Computed values

rhombohedral ordered In₁.₅Al₀.₅Se₃ (R3, #146), +1.5% biaxial strain in the (0001) plane, other dimensions held by DFT (LDA) -> density of states N(E) averaged over approximately EF ± 0.2 eV 0.146 states/eV per atom
orthorhombic BaMg₆Sn₆ (Immm, #71) by DFT-r2SCAN -> number of electrons in occupied 5p states per Ba atom 6.0, normalized first moment of the occupied Ba 5p projected density of states about EF -13.85 eV, number of electrons in occupied 5s states per Sn atom 1.8, normalized first moment of the occupied Sn 5s projected density of states about EF -7.29 eV, number of electrons in occupied 5p states per Sn atom 3.5, normalized first moment of the occupied Sn 5p projected density of states about EF -2.46 eV
monoclinic Hf₁₂Mo₄N₂₄Sc₇Zr(021) (C2, #5) by DFT-r2SCAN -> E_surf 2.1 J/m^2
trigonal CNNb₂Ta₂ (P3m1, #156), -1% biaxial strain in the (11-20) plane by DFT-PBEsol -> lowest ω_opt(Γ) (< 0 if imaginary) 74.15 1/cm
hexagonal C₂GeZnZr₄ (P6̄m2, #187) by DFT-r2SCAN -> width of the hyperbolic region 0.00 eV, mean interband ε″ (800–2500 nm) 36
HfCrSi (Pnma), V substituting for Hf, 1 in 8 by DFT (LDA) (remark: doubtful: it includes the strain energy of another functional's geometry) -> energy of substitution 1.0 eV
orthorhombic CsDyS₄Si (P2₁2₁2₁, #19) by DFT-HSE06 (remark: 4f levels left out) -> calculated minimum direct band gap 3.99 eV, calculated Eg (with SOC) 3.94 eV
trigonal Au₂PtZn₇ (P3m1, #156) by DFT-r2SCAN -> bare conduction-electron plasma energy Ep 7.23 eV, smallest principal Drude plasma energy ħω_p 6.46 eV, lowest plasmon excitation energy 11.35 eV, localized surface plasmon resonance quality factor −ε1/ε2 at 633 nm 2.7, solar absorptivity of the opaque material 18 %, VLT (10 nm film) 37 %
ScRhPt2 (P4/mmm), -1% uniaxial strain along [100] by DFT-PBEsol -> lowest ω_opt(Γ) (< 0 if imaginary) 122.2 1/cm
InAs(110) [F4̄3m] with an AlInAs₂(100) [P4̄m2] [zincblende (110)] overlayer by r2SCAN+rVV10 with HSE06 band edges (remark: not checked against measurements) -> VBO (film relative to the substrate) -0.24 eV, CBO (film relative to the substrate) 0.86 eV
monoclinic Cl₄GaSeTa (C2, #5) by r2SCAN+rVV10 -> average nearest-neighbor distance at the 2-coordinate Se site 2.814 Å
rhombohedral Ga₃RuY₂ (R3̄m, #166) by DFT-r2SCAN -> 400–700 nm absorption cross section per volume of a sphere in water in the small-particle limit 16 μm²/μm³, 700–1350 nm absorption cross section per volume of a sphere in water in the small-particle limit 6.0 μm²/μm³
triclinic C₁₅H₁₁NO (P1̄, #2) by r2SCAN+rVV10 -> elastic shear modulus 5.4 GPa, Young's modulus (Y) 14.1 GPa, transverse contraction ratio 0.32, ρ 1.44 g/cm3, bulk modulus (K) 12.5 GPa, elastic anisotropy (universal index) 3.5
triclinic ordered AgAl₀.₅In₀.₅Se₀.₅S₁.₅ (P1, #1) by DFT (LDA) (remark: doubtful: it includes the strain energy of another functional's geometry) -> enthalpy of formation -0.6 eV per atom
triclinic C₁₈H₂₀N₂NiO₄ (P1̄, #2) by r2SCAN+rVV10 shifted to the HSE06 gap -> long-wavelength limit of the optical refractive index n∞ 1.84, electronic contribution to the dielectric constant 3.40, 589 nm refractive index 1.91, double refraction at long wavelengths 0.544, Δn(589 nm) 0.627, Abbe value 16
WP2 (Cmc21), Pb substituting for W, 1 in 12 by DFT-HSE06 -> energy of substitution 6.0 eV
monoclinic GaInO₄Zn (P2/m, #10), F at an interstitial site neighboring Al at the Ga position, an ordered alloy by DFT-HSE06 (remark: Al_Ga–F_i(+1) can rearrange into a lower defect; Al_Ga–F_i can rearrange into a lower defect; F_i(+1) can rearrange into a lower defect; F_i can rearrange into a lower defect) -> binding energy Eb (positive = bound) for Al_Ga⁰ + Fᵢ⁺¹ → (Al_Ga–Fᵢ)⁺¹ 0.21 eV
LiTcBr6 (C2/m) by r2SCAN+rVV10 -> magnetization 0.11 T, spin polarisation P(EF) 98 %
tetragonal Ga₂Sc₂Zr (P4/mbm, #127) by DFT-r2SCAN -> perceptual lightness L* 71, colour parameter a* 6, CIELAB yellow-blue coordinate b* 2, colour coordinate C* (CIELAB) 6
rhombohedral InLa₄Mg₃ (R3̄m, #166) by DFT-r2SCAN -> perceptual lightness L* 81, colour parameter a* 0.00, CIELAB yellow-blue coordinate b* -1, colour coordinate C* (CIELAB) 1
orthorhombic AgCdCuSe₂SiTe₂ (Ama2, #40) by DFT-r2SCAN -> harmonic mean of the directional hole effective masses 0.320 m₀, energy difference ΔE with respect to the C2 ordered configuration 8.209 meV atom⁻¹
tetragonal Ba₂Mg₃ScSn₄ (P4̄m2, #115) by DFT-r2SCAN -> enthalpy of formation -0.6 eV per atom
ZnMn2GeO6 (R3) by r2SCAN+U -> E above hull 43 meV atom⁻¹, ρ 5.62 g/cm3
Cs3RbCu2F9 (P-3m1) by DFT-r2SCAN -> ΔE to next VB (same spin) 0.97 eV
amorphous Si65Al35 oxynitride with 53% N by r2SCAN+rVV10 (remark: a learned potential made the glass) -> harmonic lattice specific heat CV at 500 K 0.976 J/g·K, harmonic lattice specific heat CV at 600 K 1.04 J/g·K
tetragonal Ag₂Cs₂F₇K (I4/mmm, #139) by DFT-r2SCAN -> minimum silver–fluorine bond distance d_min 2.11 Å, minimum potassium–fluorine bond distance d_min 2.97 Å, minimum cesium–fluorine bond distance d_min 3.00 Å
trigonal AsCdSb (P3m1, #156) by DFT-PBEsol (remark: doubtful) -> average Fermi velocity 8.639 10⁵ m/s
triclinic C₁₂H₁₆Cl₄N₂O₆Pt (P1̄, #2) by DFT (LDA) -> me* 1.67 m₀
Cd4Al6O12Te (I-43m), electrons by HSE06 with spin–orbit coupling -> Seebeck coefficient S at room temperature and doping concentration 1e+18 cm⁻³ -361 μV K⁻¹, Seebeck coefficient S at room temperature and doping concentration 1e+19 cm⁻³ -175 μV K⁻¹, Seebeck coefficient S at room temperature and doping concentration 1e+20 cm⁻³ -50 μV K⁻¹
rhombohedral Cs₄P₂Zn (R3̄m, #166) by r2SCAN+rVV10 -> avg. Bader vol. (Cs) 41.7 Å3, avg. Bader vol. (Zn) 23.3 Å3, avg. Bader vol. (P) 45.4 Å3
monoclinic ordered Sc₀.₂₅In₀.₂₅Al₀.₅N (P2/m, #10), at 6 GPa by DFT-PBEsol (remark: without LO-TO splitting) -> highest phonon wavenumber at q = 0 (without LO–TO splitting) 680 1/cm
Na4SeO5 (P-1) by r2SCAN shifted to the HSE06 gap -> direct absorption onset at α = 1 μm⁻¹ 4.27 eV, calculated absorption onset relative to the band gap 0.89 eV, direct absorption onset at α = 10 μm⁻¹ 4.98 eV, direct-transition absorption coefficient α(589 nm) 0.00 per μm, ideal solar cell efficiency η (thickness L = 0.5 μm, direct absorption) 0.1 %